DFT results

Crystal & Space group & Case & lab value & Method & Result \\
\hline
CsCu$_{2}$Mn$_{3}$Te$_{6}$ & C2/m, No. 12 & - & - & r2SCAN+rVV10 & calculated band gap 0.00 eV \\
wurtzite BeSe & P6$_{3}$mc, No. 186 & at 300 kelvin & - & r²SCAN & frequency below which heat is carried (50%) 110 cm-1; frequency below which heat is carried (90%) 172 cm-1 \\
CuAg$_{4}$Zn$_{5}$ & P4/mmm, No. 123 & - & - & r²SCAN & states at the Fermi level per eV per atom of its element (Cu 3d) 0.066; states at the Fermi level per eV per atom of its element (Ag 4d) 0.036; states at the Fermi level per eV per atom of its element (Zn 3d) 0.005 \\
CuBr & P6$_{3}$/mmc, No. 194 & - & CuBr (F-43m): refractive index 2.152 (at 532 nm); CuBr (cubic, F-43m): refractive index 2.12 & r2SCAN shifted to the HSE06 gap & refractive index at 589 nm (across c) 2.60; refractive index at 589 nm (along c) 2.11 \\